Q: What does r2SCAN+rVV10 give for MgSnF$_{4}$ (C2, no. 5)?
A: The average net Bader charge per Mg atom is 1.80 e, the average net Bader charge per Sn atom is 1.60 e and the average net Bader charge per F atom is -0.85 e.

Q: What does HSE06 hybrid DFT give for Sr3IrN3 (P63/m)?
A: The computed energy band gap is 0.00 eV.

Task: estimate the r2SCAN+rVV10 result for Pm$\bar{3}$m LaPb$_{3}$ (110) on Fddd Sc$_{2}$Se$_{3}$ (001).
Answer: minimum interfacial distance 2.99 Å and interfacial dipole energy -1.14 eV

Task: estimate the TM result for a neutral vacant Au site (Va$_\text{Au}$) in Ca$_{4}$AuZn (P4/mmm, no. 123) (24-atom cell).
Answer: electronic DOS in a window of about ±0.4 eV centered on the Fermi energy 0.845 states/eV per atom

Q: What does r2SCAN meta-GGA give for La7Bi (Fm-3m)?
A: The volume is 34.1 A^3/atom.

Q: What does r2SCAN shifted to the HSE06 gap give for elpasolite Cs$_{2}$KGaF$_{6}$?
A: The direct absorption onset at α = 10 μm⁻¹ is 9.49 eV, the direct optical absorption coefficient α at λ = 589 nm is 0.00 per μm and the limiting efficiency of a 0.5-micrometre-thick solar cell based on the direct absorption spectrum is 0.0 %.

Task: estimate the PET-OMat-S (machine-learned potential) result for Mg$_{2}$Zn$_{3}$S$_{4}$Se (I$\bar{4}$m2, no. 119).
Answer: C$_{44}$ 30.53 GPa, ν (Hill average) 0.320, longitudinal wave velocity of the polycrystalline aggregate 5.217 km/s, transverse wave speed c$_{T}$ in a polycrystalline solid 2.685 km/s and Debye characteristic temperature from elastic data 319.5 K

Task: estimate the r2SCAN+rVV10 result for the (100) surface of Nb2O5 (C2/m).
Answer: γ$_{surf}$ 0.58 J m-2